compound	symmetry	theory	mean S–neighbor distance (4 nearest neighbors) [Å]	mean Se–neighbor distance (4 nearest neighbors) [Å]
Mg2Hg4Se5S	Cm	HSE06	2.529	2.642